{"compound": "FeOCl·2H2O", "space_group": "#36", "method": "r2SCAN+rVV10", "computed band gap Eg [eV]": 2.15}
{"compound": "defect chalcopyrite CdAl2S4", "space_group": "I-4", "system": "+2% biaxial strain in the (110) plane", "method": "HSE06@PBE", "computed band gap Eg [eV]": 3.83, "experiment": "unstrained CdAl2S4 (tetragonal, I-4): band gap = 4.2 eV (approximate)"}
{"compound": "Ta3Pb2CsO10", "space_group": "#123", "method": "HSE06 hybrid DFT", "computed band gap Eg [eV]": 3.16}
{"compound": "shandite-type Pb2Ni3Se2", "space_group": "#166", "method": "HSE06 hybrid DFT", "computed band gap Eg [eV]": 0.00}